First-principles data

Task: estimate the N12-SX result for rhombohedral Cd1 Mn2 O6 Zr1 [R3] (remark: another spin order may be lower).
Answer: total spin moment 8.0 μB per formula unit

Q: What does r2SCAN+rVV10 give for monoclinic Bi2 Ga4 S9 [P2_1/m]?
A: The magnetic moment per formula unit is 0.00 μB.

Task: estimate the r2SCAN+U result for Li16Mn7WTe8O48 [P1].
Answer: net moment per formula unit 23.00 μB

Q: What does r²SCAN give for cubic Ag2 F6 Na1 Rh1 [Fm-3m]?
A: The net moment is 0.00 μB/formula unit.

Task: estimate the HSE06 result for Ruddlesden-Popper Ba2PbO4.
Answer: net moment per formula unit 0.00 μB

Task: estimate the r2SCAN+rVV10 result for tetragonal Gd2 S4 Sn1 [I-42d].
Answer: net magnetic moment per formula unit 0.00 μB

Q: What does r²SCAN give for monoclinic Ag2 Ni3 O8 V1 [Cc]?
A: The net magnetic moment is 0.00 μB/formula unit.

Q: What does r²SCAN give for MnFeCo3Pt3 [P4mm] (remark: another spin order may be lower)?
A: The net magnetic moment per formula unit is 13.78 μB.

Q: What does OFR2 give for orthorhombic Fe2 Ni7 Pd3 [Cmmm] (remark: another spin order may be lower)?
A: The magnetic moment is 11.73 μB/formula unit.

Task: estimate the r²SCAN result for tetragonal Ge1 S3 Sc4 [I4/mmm].
Answer: net magnetic moment per formula unit 0.00 μB

Q: What does r²SCAN give for ScCrPoO6 [P-31c]?
A: The total spin moment per formula unit is 0.00 μB.

Task: estimate the r²SCAN result for FeNiP4 [P21].
Answer: net moment per formula unit 0.00 μB

Task: estimate the r²SCAN result for orthorhombic Br1 Sn1 Te1 Tl1 [Pmm2].
Answer: total spin moment 0.00 μB per formula unit

Task: estimate the PBE result for LaCo2Zn [P63/mmc] (remark: another spin order may be lower).
Answer: magnetic moment 1.72 μB/formula unit

Q: What does r²SCAN give for Cd2Ir2O7 pyrochlore (remark: the magnetic order is undecided)?
A: The net magnetic moment is 0.84 μB/formula unit.

Q: What does r²SCAN give for orthorhombic Cs3 Cu2 O4 [Cmcm]?
A: The total spin moment per formula unit is 0.00 μB.

Q: What does r²SCAN give for orthorhombic Ge1 Si7 [Pmma]?
A: The net magnetic moment is 0.00 μB/formula unit.

Task: estimate the r²SCAN result for sigma-Ni2P2O7 [P21/c] (remark: not the ground state).
Answer: total magnetic moment 4.00 μB/formula unit

Q: What does r²SCAN give for CuSnTaS5 [P21/m]?
A: The total spin moment is 0.00 μB/formula unit.

Q: What does PBE give for awaruite (Ni3Fe)?
A: The net magnetic moment is 4.71 μB/formula unit.

Task: estimate the PBEsol result for Gd-211 (BaGd2CuO5) (remark: in its own antiferromagnetic order).
Answer: net magnetic moment per formula unit 0.00 μB

Task: estimate the r2SCANh result for monoclinic Ga2S3 [Cc].
Answer: total magnetic moment 0.00 μB/formula unit

Task: estimate the r²SCAN result for cubic Fe1 Ga1 Sc2 [Fm-3m].
Answer: total magnetic moment per formula unit 0.00 μB

Task: estimate the PBEsol result for orthorhombic Mn4 Ni1 Zn5 [Cmmm] (remark: another spin order may be lower).
Answer: magnetic moment per formula unit 10.85 μB